Calculated properties

ScGeSi (Cmcm) was studied in DFT-r2SCAN, where its unit cell volume (Z = 4) equals 212.2 Å³ and its volume per atom equals 17.68 Å³.
Within DFT-r2SCAN, A15 Zr3Sn (Pm-3n) is found to have a unit cell volume of 179.0 Å³ and a number of formula units Z of 2.